Calculated properties

A native F interstitial (Fᵢ) in magnesium fluoride (space group #60) was studied in r2SCAN with HSE06 band edges, where its unpaired electron number in the q = +1 state equals 0.00, its unpaired electron number in the q = 0 state equals 1 and its unpaired electron number in the q = -1 state equals 0.00.
A vacancy on the Si sublattice (VSi) in zincblende Ge₀.₅Si₀.₅ was studied in r2SCAN with HSE06 band edges, where its unpaired electron number in the q = 0 state equals 0.00, its unpaired electron number in the q = -1 state equals 1 and its unpaired electron number in the q = -2 state equals 0.00.
Within r2SCAN with HSE06 band edges, a vacancy on the Si sublattice (VSi) in Mg₂GeSiN₄ (space group #31) (remark: further charges may be stable) is found to have an unpaired electron number in the q = +4 state of 0.00, an unpaired electron number in the q = +3 state of 1, an unpaired electron number in the q = +2 state of 0.00, an unpaired electron number in the q = +1 state of 1, an unpaired electron number in the q = 0 state of 0.00 and an unpaired electron number in the q = -1 state of 1.
A Li-for-Zn substitution (LiZn) in Zn₂BeO₃ (space group #44) was studied in r2SCAN with HSE06 band edges (remark: further charges may be stable), where its unpaired electron number in the q = 0 state equals 1 and its unpaired electron number in the q = -1 state equals 0.00.
Within r2SCAN with HSE06 band edges, interstitial H in Ba6SnNb4O18 (space group R-3m) is found to have an unpaired electron number in the q = +1 state of 0.00, an unpaired electron number in the q = 0 state of 1 and an unpaired electron number in the q = -1 state of 0.00.
A native Li interstitial (Liᵢ) in caesium lithium sulphate (space group #62) was studied in r2SCAN with HSE06 band edges (remark: further charges may be stable; The perfect crystal gains by a distortion that a defect or a carrier set off in another calculation, so it is probably unstable at 0 K, and these numbers are for the undistorted form), where its unpaired electron number in the q = +1 state equals 0.00 and its unpaired electron number in the q = 0 state equals 1.
Within r2SCAN with HSE06 band edges, a native Ba interstitial (Baᵢ) in barium tetragermanate-type BaSi₄O₉ (space group #150) (remark: further charges may be stable) is found to have an unpaired electron number in the q = +2 state of 0.00, an unpaired electron number in the q = +1 state of 1 and an unpaired electron number in the q = 0 state of 0.00.
Within r2SCAN with HSE06 band edges, Se on P's site in SrP3 (space group C2/m) (site 8j at 0.15 0.25 0.99) is found to have an unpaired electron number in the q = +1 state of 0.00, an unpaired electron number in the q = 0 state of 1 and an unpaired electron number in the q = -1 state of 0.00.